* Nb5Te8 in C2/m: r2SCAN+rVV10 net moment 1.64 μB/formula unit
* LaO6SrTcV in Pc: r2SCAN+U magnetic moment per formula unit 1.0 μB
* Hf2MoSnTe6S2 in P2/m: LDA (remark: another spin order may be lower) net magnetic moment 1.45 μB per formula unit
* As2RhRu in P21/m: r²SCAN magnetic moment 0.00 μB/formula unit
* Fe2O5SrY in P4/mmm: LDA (remark: other calculations of this phase find no net moment) net magnetic moment 6.55 μB/formula unit
* VWCo2Sb2 in P-4m2: HSE06 (remark: another spin order may be lower) magnetic moment 3.00 μB/formula unit
* NbO4V in Imm2: PBEsol (remark: another spin order may be lower) total spin moment 1.99 μB per formula unit
* MgRh3 in Imm2: r²SCAN magnetic moment 0.00 μB per formula unit